rhombohedral Ba4CaTe5 (R-3m, No. 166) was studied in r²SCAN and r²SCAN+rVV10, where its electronic part of the relative permittivity (εel) equals 5.53, its ε_ion equals 5.78, its optical index n equals 2.35, its n_max − n_min equals 0.009, its reflectance in the transparent region below the gap equals 0.163 and its electronic polarizability volume equals 58.6 Å³ per formula unit.
SrN2 (I4/mmm) was studied in hybrid DFT (HSE06), where its calculated Eg equals 0.94 eV.
tetragonal Fe4Zn3(001) surface (I4/mmm, No. 139) (t_film = 10.0 Å) was studied in hybrid DFT (HSE06), where its magnetic moment equals 1.49 Bohr magnetons per atom.
NaInSe2(11-20) covered by Ta2Se3(10-1) was studied in r²SCAN+rVV10, where its shortest interatomic distance across the interface equals 2.85 Å and its dipole potential step across the interface equals 0.215 eV.
The neutral point defect S(Pb) in orthorhombic PbN2S2 (P212121, No. 19) (40-atom supercell, elemental reference states) was studied in rVV10, where its formation energy equals 2.47 eV.
The (001) surface of Sr3Sc2O5Te (P4/mmm) (ending in half a plane of Te over Sr, from the bulk band edges) was studied in hybrid DFT (HSE06), where its conduction band minimum below the vacuum level equals 3.04 eV.
orthorhombic niobium pentoxide (P212121, No. 19) (absolute temperature 600 K) was studied in DFT (r2SCAN), where its phonon frequency below which 50% of the heat is carried for a grain size of 100 nm equals 57 cm-1 and its phonon frequency below which 90% of the heat is carried for a grain size of 100 nm equals 269 cm-1.
trigonal InAlF6 (P-31c, No. 163) was studied in DFT (r2SCAN), where its 5s orbital population per In atom (occupied states) equals 0.4, its indium 5s band centre (filled states only, valence band top at zero) equals -4.51 eV, its 5p orbital population per In atom (occupied states) equals 0.5, its indium 5p band centre (filled states only, valence band top at zero) equals -2.74 eV, its 3p orbital population per Al atom (occupied states) equals 0.5 and its aluminum 3p band centre (filled states only, valence band top at zero) equals -2.85 eV.
Within r²SCAN+U, triclinic LiCrV(PO4)2F2 (P1, No. 1) is found to have an average partial charge on lithium by Bader partitioning of 0.92 e, an average partial charge on chromium by Bader partitioning of 2.04 e, an average partial charge on vanadium by Bader partitioning of 2.33 e, an average partial charge on phosphorus by Bader partitioning of 3.89 e, an average partial charge on oxygen by Bader partitioning of -1.46 e and an average partial charge on fluorine by Bader partitioning of -0.72 e.
Within r²SCAN+U, monoclinic La2Mn3Sb3O14 (C2/m, No. 12) is found to have a θCW of -15 K.
Within DFT (r2SCAN), monoclinic V5C2 (C2/c, No. 15) is found to have an electron–phonon coupling constant times mean square phonon energy in r2SCAN of 339 meV² and an α²F-weighted log-average phonon energy from r2SCAN of 27.0 meV.
tetragonal La2Au3Ga4Ge (P-4m2, No. 115) was studied in DFT (r2SCAN), where its N_4p(EF) of Ge in states/(eV·Ge atom) equals 0.20.
Within r²SCAN with spin–orbit coupling, monoclinic Cd3O2S (Cc, No. 9) (remark: The undoped crystal's own electrons and holes change the coefficient by 10 μV/K or more up to 10¹⁹ per cm³ at 600 K and up to 10²⁰ at 900 K, and the second set's often at heavier doping and lower temperature too. Those values, of which some even have their sign reversed, hang on the gap, and on giving electrons and holes the same relaxation time. r2SCAN usually makes a gap too narrow. HSE06 gives these bands a gap of 1.14 eV) is found to have an intrinsic σ/τ at 300 K of 0.00053 ×10¹⁸ per Ω m s, an intrinsic σ/τ at 600 K of 0.095 ×10¹⁸ per Ω m s and an intrinsic σ/τ at 900 K of 0.65 ×10¹⁸ per Ω m s.
trigonal YCu2P2 (P-3m1, No. 164) was studied in PET-MAD-S 1.6 (machine-learned potential), where its formation energy from the elements equals -0.86 eV per atom.
Within hybrid DFT (HSE06), diffusion of interstitial helium in silicon (q = 0) is found to have a 3D migration barrier of 0.73 eV.
Within PET-OMAD-S (machine-learned potential), cubic Zn3CdS4 (P-43m, No. 215) is found to have an E_mix (ref. ZnS and CdS, both F-43m) of 14.13 meV/atom.
Within DFT (r2SCAN), monoclinic Y2Nb2SiO9 (C2/m, No. 12) (cell parameters taken from La2Nb2SiO9) is found to have a calculated Eg of 0.34 eV.
Within r²SCAN with HSE06 band edges, the point defect Va(Te) in monoclinic Bi2(SO4)(TeO3)2 (C2/c, No. 15) (in the growth limit that most favours this defect) (remark: further charges may be stable) is found to have a ΔEf(q = -4) with the Fermi energy at the VBM of 13.03 eV.
Within DFT (r2SCAN), cubic Pa(BH4)3 (Fm-3c, No. 226) is found to have a 1s orbital population per H atom (occupied states) of 0.9 and a hydrogen 1s band centre (filled states only, valence band top at zero) of -6.98 eV.
Within DFT (r2SCAN), corundum-type thulium(III) sulfide is found to have a formation energy from the elements of -2.39 eV per atom.
ε-diiron nitride(0001) surface (terminated by half a layer of N over 3 Fe) was studied in DFT (r2SCAN), where its vacuum work function equals 5.20 eV.
Within r²SCAN with spin–orbit coupling, holes in YPO4·2H2O (C2/c) (remark: The holes are so heavy that they may hop rather than move in bands, which the calculation assumes) is found to have a maximum power factor divided by relaxation time at 300 K of 13 ×10¹⁰ W/(m K² s), a maximum power factor divided by relaxation time at 600 K of 17 ×10¹⁰ W/(m K² s) and a maximum power factor divided by relaxation time at 900 K of 18 ×10¹⁰ W/(m K² s).
Within r²SCAN+rVV10, amorphous As40Ge11Te49 (remark: a learned potential made the glass) is found to have a specific mass of 5.27 g/cm3.
monoclinic W2TeSe3 (Pm, No. 6) was studied in hybrid DFT (HSE06), where its calculated lowest direct bandgap equals 0.32 eV and its calculated SOC-corrected band gap equals 0.00 eV.